- SiO2 (space group P6222): DFT-PBEsol mean electron effective mass 0.52 m_e; vs experiment: SiO2 (amorphous): electron mass = 0.5 m_e (film, tunnelling effective mass, thermally grown thin oxide, Fowler-Nordheim tunnelling)
- Bi1 Br2 O2 Y1 (space group Pmma): r²SCAN+rVV10 mean electron effective mass 0.62 m_e
- ScYAl2N4 (space group P4mm): MS2 (remark: doubtful) mean electron effective mass 0.26 m_e
- zinc gallium selenide (space group Pmm2): DFT-r2SCAN mean electron effective mass 0.16 m_e
- cubic boron arsenide, at 3 GPa: PBE+D3(BJ) mean electron effective mass 0.29 m_e
- tetragonal tin monoxide: DFT-r2SCAN mean electron effective mass 0.27 m_e
- Ba1 Cd2 P2 (space group P-3m1), +0.8% biaxial strain in the (0001) plane: GLLB-SC mean electron effective mass 0.16 m_e
- hafnium oxysulfide (space group P2<sub>1</sub>3): DFT-PBEsol mean electron effective mass 0.87 m_e
- antifluorite Na2Se (space group Fm-3m): GLLB-SC mean electron effective mass 0.31 m_e
- zinc-blende BP (space group F-43m): DFT-PBEsol mean electron effective mass 0.31 m_e; vs experiment: electron mass = 0.67 m_e (zincblende, 300 K)
- Ba1 Cu1 Lu1 Se3 (space group Cmcm): DFT-PBE mean electron effective mass 0.56 m_e
- MgZn2O3 (space group P-3m1): DFT-r2SCAN mean electron effective mass 0.28 m_e
- wurtzite MgS (space group P63mc): GLLB-SC mean electron effective mass 0.31 m_e
- MnI2 (space group P-3m1): r²SCAN+rVV10 mean electron effective mass 2.48 m_e
- 3C-SiC (space group F-43m), +3% biaxial strain in the (110) plane: DFT (LDA) mean electron effective mass 0.30 m_e; vs experiment: unstrained SiC (3C, F-43m): electron mass = 0.32 m_e (conductivity)
- InGaS2 (space group R3m): DFT (LDA) mean electron effective mass 0.15 m_e
- zinc-blende SiGe (space group F-43m), at 2 GPa: DFT (LDA) mean electron effective mass 0.26 m_e
- AlSb (space group F-43m): PBE+D3(BJ) mean electron effective mass 0.33 m_e; vs experiment: electron mass = 0.39 m_e (300 K)
- Mg1 O2 Zn1 (space group R-3m): DFT-r2SCAN mean electron effective mass 0.32 m_e
- Au4 Ge1 Sc4 Sn3 (space group P-43m): DFT-r2SCAN (remark: doubtful: the gap is so narrow that the bands may be inverted) mean electron effective mass 0.55 m_e
- zinc-blende gallium phosphide (space group F-43m), -1.5% biaxial strain in the (001) plane: PBE+D3(BJ) mean electron effective mass 0.32 m_e; vs experiment: GaP (F-43m): electron mass = 0.25 m_e (n-type, cyclotron mass, B along [100], pulsed-field cyclotron resonance)
- scandium niobate (space group P-4m2): DFT-PBE (remark: doubtful) mean electron effective mass 0.64 m_e
- GaCrO3 (space group R3c): r²SCAN+U mean electron effective mass 2.09 m_e
- In1 N2 Sc1 (space group R-3m): DFT-r2SCAN mean electron effective mass 0.47 m_e
- sphalerite zinc selenide, +1.5% biaxial strain in the (001) plane: DFT-PBE mean electron effective mass 0.10 m_e; vs experiment: unstrained ZnSe (zincblende, F-43m): electron mass = 0.14 m_e
- C1 N2 Sn1 (space group R-3m): DFT-PBE mean electron effective mass 0.49 m_e